TlCrF3 (I4/mcm) by r²SCANh => total spin moment per formula unit 0.00 μB
BiTe (P-3m1) by r²SCAN+rVV10 => total spin moment per formula unit 0.00 μB
HfMo2CrN4 (P3m1) by DFT (LDA) (remark: another spin order may be lower) => total spin moment per formula unit 1.37 μB
CuGa2AsSe2 (I-4m2) by r²SCAN+rVV10 => total spin moment per formula unit 0.00 μB
Hf2GeTe2 (R-3m) by r²SCAN+rVV10 => total spin moment per formula unit 0.00 μB
TiSiAs4O14 (C2) by r²SCAN+D4 => total spin moment per formula unit 0.00 μB
Cs2PuCl4F2 (C2/m) by r²SCAN+rVV10 => total spin moment per formula unit 4.00 μB
V3B7 (C2/m) by DFT (r2SCAN) => total spin moment per formula unit 0.00 μB